First-principles data

formula & functional & average on-site harmonic force constant for lanthanum [N/m] & average on-site harmonic force constant for palladium [N/m] & average on-site harmonic force constant for tin [N/m] \\
\hline
HP-LaPdSn & r2SCAN meta-GGA & 93 & 61 & 98 \\